Calculated properties

crystal  space group  functional  result
Co₂Ni  P-3m1  DFT (PBEsol)  volume of the unit cell 31.12 Å³; number of atoms in the cell 3
SrMn₃(AsO₄)₃  Imma  r2SCAN+U  volume of the conventional unit cell (Z = 4) 1021 Å³; volume per atom 13.44 Å³
RhSe₂  Pnnm  r2SCAN+rVV10  cell volume V (6 atoms) 114.4 Å³
Ti4O3N  Pm-3m  r2SCAN meta-GGA  cell volume V 77.44 Å³; number of formula units Z 1
ordered Mo₀.₂₅W₀.₇₅C  Cm  HSE06 hybrid DFT  unit cell volume (16 atoms) 177.7 Å³; volume per atom 11.11 Å³
ordered PbSe₀.₅Te₀.₅  Pmmn  DFT (PBEsol)  unit-cell volume (8 atoms) 250.2 Å³; volume per atom 31.28 Å³
PtPo₇O₁₆  C2  DFT (PBEsol)  conventional cell volume 1300 Å³; number of atoms in the cell 96
Mo₃ReS₆Te₂  Cm  rev-vdW-DF2  conventional cell volume (Z = 2) 477.0 Å³